Task: estimate the HSE06+BSE result for rhombohedral boron nitride (under 4.5 GPa).
Answer: lowest direct exciton binding energy 0.735 eV, lowest bright exciton energy 5.329 eV and real part of the complex refractive index at 589 nm with excitonic effects 2.255
Measurements on BN (cubic, F-43m) at ambient pressure find a refractive index of 2.12. Measurements on BN (hBN, P63/mmc) at ambient pressure find an exciton binding energy of 149 meV (single crystal, optical absorption and cathodoluminescence).

Task: estimate the HSE06+BSE result for BaAl2O4 (P6322).
Answer: lowest direct exciton binding energy 0.876 eV and real part of the complex refractive index at 589 nm with excitonic effects 1.747
Measurements on BaAl2O4 (P63) find a refractive index of 1.683 (at 589 nm).